orthorhombic SrPH in Pnma by HSE06 -> cell volume 251.9 Å³, number of atoms in the cell 12
monoclinic BiMgCrO5 in P21/c by r²SCAN+U -> volume of the unit cell (Z = 4) 441.3 Å³, volume per atom 13.79 Å³
orthorhombic Sc2TaNbO8 in Immm by MACE-MPA-0 (machine-learned potential) -> cell volume V 293.7 Å³, number of formula units Z 2
monoclinic NaY(TeO3)2 in P21/c by r²SCAN -> conventional cell volume 305.8 Å³, number of atoms in the cell 20
L12 LaPd3 in Pm-3m by r²SCAN -> unit-cell volume 74.16 Å³, number of formula units Z 1
orthorhombic NbOTe in Cmmm by GGA-PBEsol -> cell volume V (12 atoms) 218.2 Å³, volume per atom 18.19 Å³
orthorhombic Hg2Cl3I in Pmm2 by PET-OMAD-S+D3(BJ) (machine-learned potential) -> cell volume 164.7 Å³, number of formula units Z 1
MoO2ICl in Cc by r²SCAN+rVV10 -> unit-cell volume (Z = 4) 453.4 Å³
orthorhombic YSc2Ga2N5 in Immm by SevenNet-0 (machine-learned potential) -> conventional cell volume 233.3 Å³, number of formula units Z 2
tetragonal MnPtAl4 in I4/mmm by SevenNet-0 (machine-learned potential) -> unit cell volume 196.2 Å³, number of atoms in the cell 12
hexagonal Cu3Te2Se in P-6m2 by GGA-PBEsol -> conventional cell volume 272.6 Å³, number of formula units Z 2, volume per atom 22.72 Å³
PuAsSe in P4/nmm by r²SCAN -> volume of the conventional unit cell (Z = 2) 138.3 Å³
rock salt indium(III) nitride in Fm-3m by GGA-PBE -> unit-cell volume (8 atoms) 104.3 Å³
tetragonal NiCu2Ru in P4/mmm by WC -> unit-cell volume 47.28 Å³, number of formula units Z 1
Sc3Li2Zn in P4/mmm by HSE06 -> unit-cell volume (Z = 1) 122.6 Å³
rhombohedral ordered Ga0.5In1.5O3 in R-3 by GGA-PBE -> unit cell volume (hexagonal axes) 387.8 Å³, number of atoms in the cell 30
cubic TaW2Ru in F-43m by GGA-PBEsol -> cell volume V (Z = 4) 249.3 Å³, volume per atom 15.58 Å³
cubic WIrCoCu in F-43m by r²SCAN -> cell volume (Z = 4) 213.5 Å³, volume per atom 13.34 Å³
tetragonal SrCd2Ga2 in I4/mmm by r²SCAN -> volume of the conventional unit cell (10 atoms) 233.8 Å³
hexagonal Zr3Ti3Sn2Si in P-62m by r²SCAN -> volume of the unit cell (Z = 1) 178.3 Å³, volume per atom 19.81 Å³
trigonal Sn2Pb5Si in P3m1 by HSE06 -> unit cell volume 294.7 Å³, number of atoms in the cell 8, volume per atom 36.83 Å³
orthorhombic Rb3Mn4CuP4 in Amm2 by r²SCAN -> unit cell volume (24 atoms) 536.2 Å³
tetragonal HfTa3Nb2Ru6 in P4mm by optB88-vdW -> unit cell volume 195.1 Å³, number of atoms in the cell 12
monoclinic AlVCl6 in C2/c by r²SCAN+U+rVV10 -> conventional cell volume 723.2 Å³, number of formula units Z 4
paraelectric LN by GGA-PBEsol -> cell volume (hexagonal axes) 317.4 Å³, number of formula units Z 6
HfCrN2 in P-6m2 by RPBE -> unit cell volume (Z = 1) 42.49 Å³, volume per atom 10.62 Å³
cubic RbNa2P in Fm-3m by vdW-DF3-opt1 -> volume of the unit cell (Z = 4) 386.8 Å³
monoclinic Ga3AlN4 in Pm by r²SCAN+rVV10 -> unit cell volume 88.56 Å³, number of formula units Z 1
GaAlNSb in P3m1 by GGA-PBEsol -> volume of the conventional unit cell 71.68 Å³, number of formula units Z 1
orthorhombic Li2PdO2 in Immm by GGA-PBEsol -> volume of the conventional unit cell (Z = 2) 102.7 Å³
hexagonal Ti5Zr in P-62m by r²SCAN -> volume of the conventional unit cell 110.1 Å³, number of formula units Z 1, volume per atom 18.35 Å³
hexagonal ScGe (scandium monogermanide) in P63/mmc by r²SCAN -> unit-cell volume (Z = 4) 167.7 Å³